Simulation summary

Within HSE06 hybrid DFT, interstitial C in amorphous Zr2Al2O7 (remark: this method missed its lab check; a learned potential made the glass; only 2 of 6 sites gave a value) is found to have a site-to-site standard deviation of the vertical transition level (+2 → +1) relative to the valence band maximum of 0.04 eV.
Within HSE06 hybrid DFT, Vac_O in amorphous O-In-Ga-Zn (14.3 at.% In, 14.3 at.% Ga and 14.3 at.% Zn, balance O) (remark: this method missed its lab check; a learned potential made the glass) is found to have a site-to-site standard deviation of the vertical transition level (0 → +1) relative to the valence band maximum of 0.43 eV.
The point defect C_i in amorphous Hf33.33O66.67 was studied in HSE06 hybrid DFT (remark: this method missed its lab check; a learned potential made the glass), where its site-to-site standard deviation of the vertical transition level (-1 → 0) relative to the valence band maximum equals 0.26 eV, its site-to-site standard deviation of the vertical transition level (-1 → -2) relative to the valence band maximum equals 0.44 eV, its site-to-site standard deviation of the vertical transition level (-2 → -1) relative to the valence band maximum equals 0.49 eV, its site-to-site standard deviation of the vertical transition level (-3 → -2) relative to the valence band maximum equals 0.44 eV, its site-to-site standard deviation of the vertical transition level (-3 → -4) relative to the valence band maximum equals 0.56 eV and its site-to-site standard deviation of the vertical transition level (-4 → -3) relative to the valence band maximum equals 0.44 eV.
The point defect S_O in amorphous La18.18Si18.18O63.64 was studied in HSE06 hybrid DFT (remark: this method missed its lab check; a learned potential made the glass), where its site-to-site standard deviation of the vertical transition level (+2 → +1) relative to the valence band maximum equals 0.28 eV, its site-to-site standard deviation of the vertical transition level (+1 → 0) relative to the valence band maximum equals 0.48 eV and its site-to-site standard deviation of the vertical transition level (-1 → 0) relative to the valence band maximum equals 0.79 eV.